With BEEF-vdW, we obtain for C2Hf3Sn MAX phase a density of states N(E) averaged over approximately EF ± 0.4 eV of 0.256 states/eV per atom.